Simulation summary

Task: estimate the LAK result for cadmoselite (cadmium(II) selenide).
Answer: unit cell volume (4 atoms) 121.2 Å³

Q: What does SG4 give for Ba2WAlO6 (space group Fm-3m)?
A: The unit-cell volume (Z = 4) is 490.5 Å³.

Q: What does PET-OMat-S (machine-learned potential) give for NbCo2Ni (space group P4/mmm, #123)?
A: The unit-cell volume (4 atoms) is 50.72 Å³ and the volume per atom is 12.68 Å³.

Q: What does PBEsol give for CaO (space group F-43m)?
A: The cell volume (8 atoms) is 139.8 Å³ and the volume per atom is 17.48 Å³.

Task: estimate the PET-MAD-S 1.6+D3(BJ) (machine-learned potential) result for MoSi2-type OsAl2.
Answer: conventional cell volume (6 atoms) 82.04 Å³

Q: What does PBEsol give for ZrCuSiAs (space group P4/nmm, #129)?
A: The unit cell volume is 126.0 Å³ and the number of atoms in the cell is 8.

Task: estimate the MACE-MPA-0 (machine-learned potential) result for Ti2Se (space group P63/mmc, #194).
Answer: volume of the conventional unit cell (Z = 2) 107.5 Å³ and volume per atom 17.92 Å³

Task: estimate the HSE06 result for ordered Ta1.5Nb0.5O3 (space group P-1, #2).
Answer: volume of the conventional unit cell (20 atoms) 271.6 Å³